formula & symmetry & method & unit cell volume (hexagonal axes) [Å³] & number of atoms in the cell & volume per atom [Å³] \\
\hline
Pb1 Zn5 & R32, No. 155 & PBEsol & 329.0 & 18 & 18.28 \\